Calculated properties

According to r2SCAN meta-GGA, TaSi in Immm has a unit cell volume of 131.0 Å³ and a number of atoms in the cell of 8.
According to mBEEF, Sr2ScRuO6 in Fm-3m (remark: not the ground state) has a cell volume of 517.5 Å³ and a number of atoms in the cell of 40.
According to r2SCAN+rVV10, TlIn$_4$Bi$_3$ in I4/mcm has a unit cell volume (Z = 4) of 922.6 Å³ and a volume per atom of 28.83 Å³.
At the DFT (PBEsol) level, ordered TiSe$_{0.5}$S$_{0.5}$ in P-6m2 shows a conventional cell volume of 61.45 Å³ and a number of atoms in the cell of 4.
At the r2SCAN meta-GGA level, CoGa2Al6 in P-62m shows a unit cell volume of 140.8 Å³, a number of formula units Z of 1 and a volume per atom of 15.64 Å³.
At the r2SCAN meta-GGA level, LiO$_2$Cl in C2/c shows a unit cell volume of 193.7 Å³, a number of formula units Z of 4 and a volume per atom of 12.11 Å³.
At the rigid-ion Morse (force field) level, MgZnGe4O10 in C2 shows a unit cell volume of 362.4 Å³, a number of atoms in the cell of 32 and a volume per atom of 11.32 Å³.
At the PET-OMat-S (machine-learned potential) level, Mg$_2$Ni$_{10}$AsP$_3$ in C2 shows a cell volume V of 405.3 Å³ and a number of formula units Z of 2.
According to r2SCAN meta-GGA, Ti$_6$Bi$_2$P in P-62m has a volume of the unit cell (9 atoms) of 163.8 Å³.
At the r2SCAN meta-GGA level, Mo$_2$Ru$_3$RhSi$_2$ in I4mm shows a unit cell volume (16 atoms) of 215.0 Å³ and a volume per atom of 13.43 Å³.
At the r2SCAN meta-GGA level, LiYbAlF$_6$ in P-31c shows a unit cell volume (Z = 2) of 214.7 Å³.
According to HSE06 hybrid DFT, AgGaGeS$_4$ in I-4 has a volume of the unit cell of 323.5 Å³ and a number of atoms in the cell of 14.
According to BLYP, CaTi2O4-type MgCr$_2$O$_4$ has a volume of the conventional unit cell of 274.1 Å³ and a number of atoms in the cell of 28.
According to OFR2, LuYAsSb in R3m has a volume of the unit cell (hexagonal axes) of 306.2 Å³, a number of formula units Z of 3 and a volume per atom of 25.51 Å³.
At the SevenNet-0 (machine-learned potential) level, Ga$_3$BiO$_7$ in R3m shows a volume of the conventional unit cell (hexagonal axes) of 427.7 Å³, a number of atoms in the cell of 33 and a volume per atom of 12.96 Å³.
At the DFT (PBEsol) level, Tl$_2$ZrCl$_4$Br$_2$ in C2/m shows a conventional cell volume (Z = 2) of 525.4 Å³ and a volume per atom of 29.19 Å³.
At the r2SCAN meta-GGA level, MnRuAl2 in P4/mmm shows a volume of the conventional unit cell (4 atoms) of 53.60 Å³.
At the r2SCAN meta-GGA level, ThNb$_3$O$_9$ in P2$_1$/m shows a conventional cell volume (Z = 2) of 340.1 Å³ and a volume per atom of 13.08 Å³.
At the DFT (PBEsol) level, BaVO$_3$ in R-3m (remark: doubtful) shows a cell volume (hexagonal axes) of 178.7 Å³ and a number of formula units Z of 3.
At the DFT (PBEsol) level, MgZn4Te2Se3 in P1 shows a unit cell volume (10 atoms) of 252.9 Å³.
At the r2SCAN meta-GGA level, Nd$_2$O$_2$(CN$_2$) in P6$_3$/mmc shows a cell volume V of 219.8 Å³ and a number of formula units Z of 2.
According to r2SCAN meta-GGA, TiVCrFe in P4mm has a volume of the unit cell (4 atoms) of 53.00 Å³.
According to r2SCAN+U+rVV10, C$_{18}$H$_{30}$Ni$_2$O$_{24}$Zn in C2 has a unit cell volume (Z = 2) of 1305 Å³.
At the r2SCAN meta-GGA level, ScSnO2 in R-3m shows a volume of the conventional unit cell (hexagonal axes, 12 atoms) of 178.4 Å³.